Calculated properties

Y2TaNbO8 (space group C2)
functional: PBE0@PBE
computed max. energy gap near E_F: 6.365 eV
computed E_gap (HOMO-LUMO): 6.365 eV

ScGa2AlO6 (space group R3)
functional: PBE
computed max. energy gap near E_F: 3.839 eV
computed E_gap (HOMO-LUMO): 3.839 eV

Sb2Te3 (space group R-3m), under -1% of biaxial strain in the (0001) plane
functional: HSE06
computed max. energy gap near E_F: 0.283 eV
computed E_gap (HOMO-LUMO): 0.283 eV
observed: unstrained Sb2Te3 (R-3m): band gap 0.3 eV (300 K)

W3S4Se2 (space group Cm), neutral W-on-Se antisite (site 2 of 2), 27 atoms per supercell
functional: PBE
remark: doubtful
computed max. energy gap near E_F: 0.284 eV

Pb2CdI6 (space group P3m1), Ag replacing Pb (site 1 of 2), site fraction 1/8
functional: rev-vdW-DF2
computed max. energy gap near E_F: 1.887 eV
computed E_gap (HOMO-LUMO): 0.000 eV

BiSbSTe2, sheet
functional: SCAN
computed max. energy gap near E_F: 0.902 eV
computed E_gap (HOMO-LUMO): 0.902 eV

schafarzikite-type zinc antimonite, neutral O vacancy (next to 2 Sb and 1 Zn), 28 atoms per supercell
functional: HSE06+D3(BJ)
computed max. energy gap near E_F: 1.784 eV
computed E_gap (HOMO-LUMO): 1.784 eV

WMo3S7Te (space group P3m1), neutral H in an interstitial position, 36 atoms per supercell
functional: r2SCAN+D3(BJ)
computed max. energy gap near E_F: 0.428 eV
computed E_gap (HOMO-LUMO): 0.000 eV